Crystal	Space group	Functional	Volume per atom [Å3/atom]
ZnCd2C3N6	C2/m	DFT (PBEsol)	12.1
B4 Fe1 Ni7	Cmm2, orthorhombic	r2SCAN meta-GGA	8.6